r2SCAN meta-GGA run on Ta₅N₆ (space group P6₃22) finished: total magnetic moment per formula unit = 0.00 μB
HSE06+D3(BJ) run on C₈H₅NiS₅ (space group P2₁) (remark: other calculations of this phase find no net moment) finished: net magnetic moment = 1.00 μB per formula unit
PBE+D3(BJ) run on WMo2ReS8 (space group P3m1) finished: net moment m per formula unit = 0.22 Bohr magnetons
r2SCAN meta-GGA run on Th₂CoNi₉ (space group Immm) finished: net moment m per formula unit = 3.89 Bohr magnetons
DFT (PBEsol) run on Gd2ThFe9 (space group R3m) (remark: another spin order may be lower) finished: magnetic moment per formula unit = 29.83 μB
r2SCAN meta-GGA run on MgV₂O₆ (space group C2/m) finished: total magnetic moment = 0.00 μB/formula unit
r2SCAN meta-GGA run on KB₄O₆F (space group R3) finished: total spin moment = 0.00 μB per formula unit
r2SCAN+rVV10 run on Bi₂OF₄ (space group C2/c) finished: total magnetic moment = 0.00 μB/formula unit
r2SCAN+rVV10 run on fluorite-type SrCl₂ (space group Fm3̄m) finished: net magnetic moment = 0.00 μB per formula unit
HSEsol run on Co3O4 (space group Fd-3m) (remark: in its own antiferromagnetic order) finished: net moment per formula unit = 0.00 μB
r2SCAN+rVV10 run on Cu₂NCl (space group P6̄m2) finished: net moment m per formula unit = 0.19 Bohr magnetons
r2SCAN meta-GGA run on LiMgAlF₆ (space group P312) finished: magnetic moment = 0.00 μB per formula unit
DFT (PBE) run on ScBiRu₂O₆ (space group R3) (remark: another spin order may be lower) finished: net magnetic moment = 1.96 μB/formula unit
LAK run on CoFe₂O₄ (space group Fd3̄m) (remark: doubtful: the cell isn't fully relaxed) finished: magnetic moment = 13.00 μB/formula unit
r2SCAN+rVV10 run on Cu₄OI₂ (space group Ccce) finished: total spin moment per formula unit = 0.00 μB
r2SCAN meta-GGA run on PrZn₅ (space group P6/mmm) (remark: 4f moments left out) finished: magnetic moment per formula unit = 0.00 μB